Formula & Space group & System & experiment & Method & Remark & Calculated band gap [eV] \\
\hline
RbLiZnS2 & I-4m2 & - & - & SCAN0 & - & 4.73 \\
Fr3InSb2 & Ibam & - & - & r2SCAN+rVV10 & - & 0.53 \\
MnZn$_3$Te$_4$ & P$\bar{4}$2m, tetragonal & - & - & HSE06 & - & 2.23 \\
ScMn$_3$Au$_{12}$ & P4/mmm, tetragonal & - & - & r2SCAN & not the ground state & 0.00 \\
CsFe(CO$_3$)$_2$ & R$\bar{3}$, rhombohedral & - & - & HSE06 & - & 3.52 \\
IrFr$_{2}$Cl$_{6}$ & Fm$\bar{3}$m & - & - & HSE06 & - & 1.26 \\
YSc$_6$Zr$_2$ & P$\bar{6}$m2, hexagonal & - & - & r2SCAN & - & 0.00 \\
CsCl-type InLa & Pm$\bar{3}$m, cubic & - & - & PBEsol & - & 0.00 \\
MgCuAuIn & F$\bar{4}$3m, cubic & - & - & r2SCAN & - & 0.00 \\
KFe(CO$_3$)$_2$ & R$\bar{3}$, rhombohedral & - & - & r2SCAN+U & - & 2.42 \\
(010) CsCNSe surface & Pnma, orthorhombic & t$_{film}$ = 9.5 Å & - & HSE06 & - & 4.66 \\
Fr$_2$Cd$_2$Te$_3$ & C2/m, monoclinic & - & - & HSE06 & - & 1.65 \\
Ti$_2$Pd$_2$GeSi & R3m, rhombohedral & under biaxial strain of +1.2% in the (0001) plane & - & TASK & - & 0.80 \\
K$_4$RhSbCl$_{12}$ & P4/mmm, tetragonal & - & - & HSE06 & - & 1.34 \\
Ca$_3$Rh$_2$Pd$_2$As$_4$ & P$\bar{3}$m1, trigonal & - & - & HSE06 & - & 0.00 \\
Li$_2$AgPS$_4$ & I$\bar{4}$2m, tetragonal & - & - & ωB97X & - & 7.94 \\
Ga$_2$(TeO$_3$)$_3$·3H$_2$O & R3c, rhombohedral & - & - & r2SCAN & - & 4.40 \\
K$_4$AgPu$_3$O$_{12}$ & C2/m, monoclinic & - & - & r2SCAN+U & - & 1.10 \\
Li$_2$CrVO$_4$ & P2/m, monoclinic & - & - & HSE06 & - & 2.50 \\
HZnOF & Pmn21 & - & HZnOF (Pna21): optical gap 3.25 eV (298 K, indirect transition assumed, UV-Vis Tauc plot) & LDA & - & 2.76 \\
Pt5AuIn2 & I4/mmm & - & - & PBEsol & - & 0.00 \\
RaSe$_2$ & C2/c, monoclinic & - & - & HSE06 & - & 1.77 \\
MgIn2S4 & P-1 & - & - & HSE06 & - & 2.66 \\
BaSeF & C2/m, monoclinic & - & - & r2SCAN+rVV10 & - & 2.15 \\
RbLiHgTe2 & I-4m2 & - & - & revM11 & - & 5.15 \\
K3SbS4 & Cmc21 & - & - & B3LYP & - & 3.55 \\
NiCu$_{10}$Al$_3$ & P3m1, trigonal & at 16 GPa & - & vdW-DF3-opt1 & - & 0.00 \\
Ag3HgBr3 & C2/m & - & - & HSE06 & - & 1.51 \\
AsPSe$_3$ & Pnn2, orthorhombic & - & - & r2SCAN+D4 & - & 1.51 \\
Sr$_3$AsN & Pnma, orthorhombic & - & - & HSE06 & - & 1.60 \\
CaZnAgIn & F-43m & - & - & HSE06 & - & 0.00 \\
Al$_7$P$_4$As$_2$Sb & R3m, rhombohedral & with the lattice vectors of Ga$_7$P$_4$As$_2$Sb & - & HSE06 & - & 0.59 \\